First-principles data

Q: What does optB86b-vdW give for LiGaP2S6 (space group #149)?
A: The formation enthalpy is -0.56 eV atom⁻¹.